DFT results

Fe1 O6 Rh1 Sr2 [Fm3̄m] by r2SCAN+U -> R(450 nm) 19 %, R(550 nm) 19 %, R(633 nm) 20 %, R(650 nm) 21 %
ordered Fe₂Al₀.₅Ga₀.₅B₂ [C2/m] by WC -> net magnetization 0.52 Bohr magnetons per atom
C8H16CuN8Ni [P-1] by r2SCAN+rVV10 -> Curie-Weiss temperature θCW 0.092 K
(0001) C2 Y3 surface [P3̄m1], terminated by Y over C by r2SCAN+rVV10 -> cleavage energy per unit area 83.2 meV/Å², scalar surface stress ½ Tr f (positive if tensile) -0.2 N/m
Cl6 Li1 Rb2 U1 [Fm3̄m] by r2SCAN+U -> spin splitting between the valence band edges 3.25 eV, spin splitting between the conduction band edges 0.05 eV
F4 O1 Ra1 V1 [Fdd2] by r2SCAN+U -> E_hull 0.0 meV atom⁻¹, density 5.82 g/cc, DFT+SOC formation energy -3.467 eV per atom
C1 N2 Zn1 [I4̄2d] by r2SCAN shifted to the HSE06 gap -> photon energy at which the direct absorption coefficient reaches 1 μm⁻¹ 5.67 eV, theoretical offset of the absorption onset above the band gap 0.77 eV, photon energy at which the direct absorption coefficient reaches 10 μm⁻¹ 6.28 eV, optical absorption coefficient for vertical transitions at a wavelength of 589 nm 0.00 per μm, maximum theoretical PV efficiency for a 0.5-micrometer-thick absorber (direct absorption only) 0.0 %
Sb6 Te13 [P3̄m1], element: Te by r2SCAN, with a core hole -> average Te 3d5/2 core-electron binding energy (CEBE) in the core-hole approach 572.32 eV, site-to-site spread in Te 3d5/2 binding energy (max − min) 2.15 eV
FeAlSb6 [C2/m] by r2SCAN+rVV10 -> volume per atom 26.0 Å³/atom
S5 Sc6 Si1 [C2/m] by DFT (r2SCAN) -> minimum scandium–silicon bond distance d_min 2.59 Å, minimum scandium–sulfur bond distance d_min 2.63 Å
Ge4 La2 Mn2 Ni1 Pd1 [C222] by MACE-MPA-0 (machine-learned potential) -> shear modulus (VRH average) 48.97 GPa, Young's modulus E in the Hill approximation 123.9 GPa, highest Gamma-point phonon wavenumber of the calculated cell 213.2 cm^-1, enthalpy of mixing ΔH_mix from the I4̄m2 end members LaPdMnGe₂ and LaNiMnGe₂ -6.605 meV atom⁻¹, Poisson's ratio (Voigt–Reuss–Hill average) 0.265, aggregate compressional wave velocity VP 4.566 km/s
Sr2SnO4 [Cmce], Ir substituting for Sn, 1 in 4 by r2SCAN+rVV10 -> total spin moment per cell 1 μ_B, largest atomic spin magnetic moment 0.543 μ_B
Al3 Ba1 Cu6 Eu2 [C2/m], +1.2% biaxial strain in the (010) plane by TM -> N(E) within ~0.4 eV of EF 1.517 states/eV per atom, spin polarisation near the Fermi level 65.58 %, largest atomic spin magnetic moment 6.454 μ_B
tetragonal SrTiO3 [I4/mcm], Al on Ti's site next to a vacancy of Sr by DFT (r2SCAN) (remark: sensitive to the host's soft mode; the perfect host can distort, which the reference lacks; the host may rearrange around Al_Ti–v_Sr(0)) -> (0/−3) CTL above the VBM -0.02 eV
Yb₃Si₅/AlSb(001) interface by r2SCAN with HSE06 band edges (remark: this method failed a lab check: a barrier's change between two contacts on one III–V crystal; this method failed a lab check: a barrier's change between two nitrides or other such compounds on Si or Ge) -> n-type Schottky barrier height 0.66 eV, p-type Schottky barrier height 0.91 eV
Ac2 Ca1 O6 Pb1 [P2₁/c] by DFT (r2SCAN) -> E_hull 0.0 meV atom⁻¹, atomization energy per atom 5.73 eV per atom, density 8.41 g/cc, DFT+SOC formation energy -2.806 eV per atom
(001) Ag2 Hg1 S3 Se1 Sn1 surface [Cm] by r2SCAN+rVV10 -> surface formation energy 0.38 J m-2
Fe1 N1 Zr3 [Cmcm] by r2SCAN+SOC -> magneto-crystalline anisotropy energy density K_MCA 0.52 MJ/m³, magnetocrystalline energy 0.26 meV per magnetic atom
Cu2 P7 [C2/m], Hᵢ center, in the growth that favours it most by r2SCAN with HSE06 band edges (remark: further charges may be stable) -> formation energy at the VBM for charge state +1 0.80 eV, formation energy at the VBM for charge state 0 1.64 eV, formation energy at the VBM for charge state -1 2.31 eV
Co2 Hf1 Zr8 [P1̄] by DFT (r2SCAN) -> DOS at the Fermi level (SOC included) 0.93 per eV per atom, cohesive energy including spin-orbit coupling 5.48 eV per atom
NiPo [P63/mmc] by DFT (r2SCAN) -> a-axis resistivity at room temperature 15 μΩ cm, c-axis resistivity at room temperature 13 μΩ cm
Y₂O₃ glass, Si_O center by hybrid DFT (HSE06) (remark: this method missed its lab check; a learned potential made the glass) -> trap level σ over sites (vertical transition +1 → +2, energies from Ev) 0.24 eV, trap level σ over sites (vertical transition +1 → 0, energies from Ev) 0.25 eV, trap level σ over sites (vertical transition 0 → +1, energies from Ev) 0.36 eV, trap level σ over sites (vertical transition -1 → 0, energies from Ev) 0.26 eV, trap level σ over sites (vertical transition -1 → -2, energies from Ev) 0.21 eV, trap level σ over sites (vertical transition -2 → -1, energies from Ev) 0.35 eV
(010) Cs1 Mg1 Sb1 Te3 surface [Cmc2₁] by r2SCAN+rVV10 -> surface ionisation energy 2.79 eV
LaRhTe [F-43m] by r2SCAN+rVV10 -> Pugh's ratio B/G 2.76, longitudinal sound velocity vL 4.20 km/s, transverse elastic wave velocity vt 2.08 km/s, mean sound velocity vm 2.33 km/s, Debye characteristic temperature 237 K, minimum lattice thermal conductivity κ_min 0.54 W/(m·K)
Hf1 La1 Nb1 O6 [P3̄1c] by r2SCAN+D3(BJ)-ATM -> harmonic average of the effective mass of holes over crystal directions 1.880 mₑ
ordered HgSe₀.₈Te₀.₂ [R3m] by SevenNet-0 (machine-learned potential) -> C44 7.60 GPa, Poisson's ratio (Voigt–Reuss–Hill average) 0.401, aggregate compressional wave velocity VP 2.607 km/s, transverse acoustic velocity vT in polycrystalline form 1.059 km/s, ΘD (elastic) 112.4 K
Heusler Co₂FeGe by PBEsol+DMFT at 600 K with a fixed double counting -> percentage of magnetic-ion-derived states at the poorer edge of the DMFT gap Eg, reported as 0 if Eg is zero or set by a wide band 0.00 %, average long-lived magnetic moment of the Fe atoms from DMFT 2.57 μ_B
LaAgSn [Pnma] by DFT (r2SCAN) -> density of electronic states at εF 0.27 per eV per atom
chalcopyrite AgAlTe₂ by optB86b-vdW -> theoretical bandgap energy 1.14 eV [experimental value: band gap 2.2 eV (chalcopyrite)]
SmH2 [Fm-3m] by DFT (r2SCAN) -> shear modulus μ 50.2 GPa, Young's modulus E 125 GPa, Poisson's ratio ν 0.24, density 6.53 g/cc, hydrostatic bulk modulus 80.0 GPa, universal anisotropy factor AU 0.61 [experimental value: density 6.52 g/cm³]
Mg1 Ti1 Zr2 [P4/mmm], neutral Hᵢ center, 36-atom cell by DFT (r2SCAN) -> N(E) within ~0.4 eV of EF 0.805 states/eV per atom
GaGe2Bi [I-42d] by hybrid DFT (HSE06) -> theoretical bandgap energy 0.00 eV